| formula | space group | system | experiment | functional | remark | result |
|---|---|---|---|---|---|---|
| Pt2S3 | R-3m | - | - | r2SCAN+rVV10 | metallic, and in good metals electrons carry most of the heat | Pugh ratio (K/G) 1.53; longitudinal wave velocity 3.51 km s⁻¹; transverse speed of sound 2.08 km s⁻¹; mean acoustic wave velocity 2.30 km s⁻¹; Debye temp. 261 K; minimum lattice contribution to the thermal conductivity 0.62 W m-1 K-1 |
| Pb2NbO2(SeO3)2Cl | #4 | - | - | optB88-vdW | - | calculated minimum vertical gap between the valence and conduction bands 2.48 eV |
| NaInSnO4 | P21/c | (010) surface | - | r²SCAN | - | specific surface energy 1.03 J/m^2 |
| SrPdGa4 | #63 | - | - | r²SCAN | - | principal component of the electric field gradient at the strontium site 3.54 ×10²¹ V/m²; EFG asymmetry (Sr) 0.24; Sr quadrupolar coupling magnitude 26.1 MHz; highest nuclear quadrupole resonance frequency of strontium 4.33 MHz; principal component of the electric field gradient at the palladium site -1.90 ×10²¹ V/m²; EFG asymmetry (Pd) 0.72 |
| Sr2InSi2 | #127 | - | - | r²SCAN | - | principal component of the electric field gradient at the strontium site 3.16 ×10²¹ V/m²; EFG asymmetry (Sr) 0.28; Sr quadrupolar coupling magnitude 23.3 MHz; highest nuclear quadrupole resonance frequency of strontium 3.86 MHz; principal component of the electric field gradient at the indium site -9.20 ×10²¹ V/m²; EFG asymmetry (In) 0.00 |
| InGaAl4Sb6 | #1 | neutral vacancy on the antimony sublattice (V_{Sb}) (site 5 of 6), 24-atom cell, μi = μi(pure element) | - | r²SCAN | - | defect formation enthalpy ΔHf 3.23 eV |
| VZn | #67 | - | - | r²SCAN | - | total magnetic moment per atom 0.00 μ_B/atom |
| melt-quenched amorphous Hf0.87Lu0.13Ox | - | - | - | r2SCAN with HSE06's shift | a learned potential made the glass | calculated Eg (Tauc) 5.44 eV; refractive index at a wavelength of 633 nm 2.083 |
| ZrIrCuAl | F-43m | (110) surface, 8.9 Å film | - | WC | doubtful: it includes the strain energy of another functional's geometry | specific surface energy 1.75 J/m^2 |
| wurtzite beryllium oxide | #186 | under biaxial strain of +2% in the (10-10) plane | unstrained BeO (bromellite (wurtzite type), P63mc): refractive index 1.719 (at 589 nm); unstrained BeO (wurtzite, P63mc): electronic permittivity 2.95 | LDA | - | lowest optical-branch frequency at the BZ center (negative for an imaginary mode) 322.8 1/cm; direction-averaged optical dielectric constant 3.111; polarization-averaged long-wavelength refractive index 1.764 |
| Pd3Se2 | #155 | - | - | r²SCAN | - | modulus of rigidity (G) 33 GPa; Young's modulus 89 GPa |
| Hf2GeAs | P4/mmm | - | - | r²SCAN | - | occupation n_5d per Hf atom 3.0; Hf 5d-band center vs. EF (occupied states) -3.47 eV; occupation n_4s per Ge atom 1.3; Ge 4s-band center vs. EF (occupied states) -9.45 eV; occupation n_4p per Ge atom 3.1; Ge 4p-band center vs. EF (occupied states) -3.14 eV |